DFT results

tetragonal Zr-Ni-Pt compound Zr₄NiPt in I422 by r2SCAN => hyperbolic bandwidth 0.00 eV, mean imaginary dielectric constant ε₂ due to interband transitions at wavelengths of 800 to 2500 nm 61
tetragonal ordered CdSe₀.₅Te₀.₅ in P4̄m2, uniaxial strain ε = +3% along [100] by LDA => calculated VBM–CBM gap 0.3 eV
orthorhombic Nb-Ru-Ga compound NbRu₄Ga₃ in Pmmm by r2SCAN => number of electrons in occupied 4d states per Nb atom 3.9, niobium 4d band centre (filled states only, Fermi level at zero) -3.55 eV, number of electrons in occupied 4d states per Ru atom 7.4, ruthenium 4d band centre (filled states only, Fermi level at zero) -2.39 eV, number of electrons in occupied 4s states per Ga atom 1.0, gallium 4s band centre (filled states only, Fermi level at zero) -7.51 eV
monoclinic V-Pd-Al compound V₂Pd₈Al in C2/m by r2SCAN => magnetization M 0.0 Bohr magnetons per atom
rhombohedral EuOF, absolute temperature 600 K by r2SCAN => lattice contribution to the thermal conductivity parallel to a 4.5 W/m·K, lattice thermal conductivity κ_l in the b direction 4.5 W/m·K, κ_ph ∥ c 3.1 W/m·K
monoclinic K₂Na₂SiO₄ in C2/m by r2SCAN => lowest zone-center optical phonon frequency (negative if imaginary) -326.5 cm-1
Co₀.₆₇Fe₀.₁₁Ta₀.₁B₀.₁₂ glass by r2SCAN (remark: a learned potential made the glass) => volumetric mass density 9.771 g/cm³, average CN 12.2, average bond length 2.499 Å, ΔE_form 0.0304 eV atom⁻¹
BiAs3O6 in P212121 by a learned potential, on a structure that the potential relaxed and DFT didn't => V_MLIP (MLIP-relaxed geometry, not DFT-relaxed) 15.65 Å³/atom, MLFF formation energy E_form of the MLFF-optimised structure without DFT re-optimisation -1.309 eV atom⁻¹, energy relative to competing phases from a machine-learning potential, on a geometry optimized with the potential but not with DFT 54 meV atom⁻¹
YTiNi2 in Amm2, no spin by r2SCAN => ρ_calc 6.31 g/cm³, cohesive energy of the solid 4.77 eV atom⁻¹, total density of states (TDOS) at E_F 1.021 per eV per atom
CaHf2TaO6 in Immm by r2SCANh => magnetization M 0.0 Bohr magnetons per atom
monoclinic C₁₀H₁₈CaCl₂N₂O₄ in P2₁/c by r2SCAN+rVV10 => bulk modulus B 22 GPa
orthorhombic CoCl₂·H₂O in Pna2₁ by r2SCAN+U+rVV10 and HSE06 => ν of the strongest IR band 3595 cm-1, intensity of the strongest IR band 1458 km/mol, infrared intensity sum 3884 km/mol, highest polar longitudinal optical phonon frequency 3648 cm-1
trigonal hafnium niobium vanadium nitride HfNb₂VN₄ in P3m1, neutral point defect Nᵢ, 32-atom host supercell, chemical potentials taken from the elemental phases by MACE-MPA-0 (machine-learned potential) => E_f 3.4 eV
CaNi4Ge6 in I-42m by r2SCAN => mean imaginary dielectric constant ε₂ due to interband transitions at wavelengths of 800 to 2500 nm 37
Ga3AlN2As2 in P3m1 by PBEsol => heat of formation -0.3 eV atom⁻¹
monoclinic K₂AgGeBr₆ in P2₁/c by r2SCAN+rVV10 => main component V_zz of the EFG tensor at K -0.49 ×10²¹ V/m², asymmetry parameter η of the K EFG tensor 0.95, unsigned quadrupole coupling constant (QCC) of K 0.721 MHz, frequency of the uppermost K NQR line 0.412 MHz, main component V_zz of the EFG tensor at Ag 0.40 ×10²¹ V/m², asymmetry parameter η of the Ag EFG tensor 0.69